DFT results

NaCrP$_{2}$Se$_{6}$ (C2, no. 5)
functional: r2SCAN+rVV10
net magnetization: 0.30 μB/atom

Li$_{2}$CuH$_{3}$ (Immm, no. 71)
functional: r2SCAN
net magnetization: 0.00 μB/atom

MnTi$_{3}$Te$_{6}$ (R$\bar{3}$, no. 148)
functional: r2SCAN
net magnetization: 0.29 μB/atom

BaSr$_{4}$O$_{5}$ (C2/m, no. 12)
functional: r2SCAN+rVV10
net magnetization: 0.00 μB/atom

Mg$_{4}$Cu$_{3}$AgSb$_{4}$ (I$\bar{4}$c2, no. 120)
functional: r2SCAN+rVV10
net magnetization: 0.00 μB/atom

Ca$_{3}$Sb$_{2}$ (Pnma, no. 62)
functional: r2SCAN
net magnetization: 0.00 μB/atom

Ti4VIr5 (Pmmm)
functional: r2SCAN
net magnetization: 0.04 μB/atom

Sr$_{3}$Mn$_{2}$FeO$_{9}$ (P$\bar{3}$m1, no. 164)
functional: r2SCAN+U
net magnetization: 0.80 μB/atom